formula & space group & system & method & result & lab value \\
\hline
Cs2NaZnF6 & Fm-3m, no. 225 & pressurized to 4 GPa & HSE06 & lowest Γ-point phonon frequency excluding acoustic modes (imaginary reported as negative) -271.3 1/cm & - \\
Zr4CN3 & P-3m1, no. 164 & - & PET-OMat-S (machine-learned potential) & lowest Γ-point phonon frequency excluding acoustic modes (imaginary reported as negative) 108.8 1/cm & - \\
Cu3VSSe3 & R3m, no. 160 & - & PET-OMAD-S+D3(BJ) (machine-learned potential) & lowest Γ-point phonon frequency excluding acoustic modes (imaginary reported as negative) 70.37 1/cm & - \\
BClBrI & P2_1/m, no. 11 & pressurized to 3 GPa & HSE06+D3 & lowest Γ-point phonon frequency excluding acoustic modes (imaginary reported as negative) 34.73 1/cm & - \\
KNbO3 & P4mm & -1% uniaxial strain along [001] & HSE06 & lowest Γ-point phonon frequency excluding acoustic modes (imaginary reported as negative) -140.5 1/cm & - \\
SnSi3 & Imm2, no. 44 & -0.8% axial strain in the [001] direction & CHGNet 0.3.0 (machine-learned potential) & lowest Γ-point phonon frequency excluding acoustic modes (imaginary reported as negative) 36.28 1/cm & - \\
ZnSe & P42/mnm & - & r²SCAN+D3(BJ)-ATM & lowest Γ-point phonon frequency excluding acoustic modes (imaginary reported as negative) 14.64 1/cm; mean electronic dielectric constant ε_∞ 6.021; zero-frequency electronic refractive index (directional average) 2.454; birefringence (n_e − n_o) 0.009 & ZnSe (F-43m): refractive index = 2.61 (at 600 nm, CVD material); ZnSe (phase not stated): electronic permittivity = 5.9 (optical dielectric constant) \\
Ca4TeSeF4 & Cmmm, no. 65 & (001) in-plane biaxial strain of +3%, no out-of-plane cell relaxation & HSE06 & lowest Γ-point phonon frequency excluding acoustic modes (imaginary reported as negative) 35.91 1/cm & - \\
MgHf2Ti & P4/mmm, no. 123 & - & PET-MAD-S 1.6 (machine-learned potential) & lowest Γ-point phonon frequency excluding acoustic modes (imaginary reported as negative) 82.48 1/cm & - \\
Cd3SnTe4 & I-42m, no. 121 & constrained to the Zn3SnTe4 lattice & r²SCAN & lowest Γ-point phonon frequency excluding acoustic modes (imaginary reported as negative) -42.92 1/cm & - \\
PtCu2Al & F-43m, no. 216 & - & HSE12s & lowest Γ-point phonon frequency excluding acoustic modes (imaginary reported as negative) 128.2 1/cm & - \\
Zr4Se3S5 & Cm, no. 8 & constrained to the Nb4Se3S5 lattice & rVV10 & lowest Γ-point phonon frequency excluding acoustic modes (imaginary reported as negative) 38.50 1/cm & - \\
LiRhIn2 & Fm-3m, no. 225 & - & MACE-MPA-0 (machine-learned potential) & lowest Γ-point phonon frequency excluding acoustic modes (imaginary reported as negative) 117.0 1/cm & - \\
Zr5Ir & Cmmm, no. 65 & - & HSE06 & lowest Γ-point phonon frequency excluding acoustic modes (imaginary reported as negative) -101.3 1/cm & - \\
InGa3P3Sb & P3m1, no. 156 & - & PET-MAD-S 1.6 (machine-learned potential) & lowest Γ-point phonon frequency excluding acoustic modes (imaginary reported as negative) 47.76 1/cm & - \\
MoO3 & P6/mmm & - & PBEsol & lowest Γ-point phonon frequency excluding acoustic modes (imaginary reported as negative) -360.1 1/cm & - \\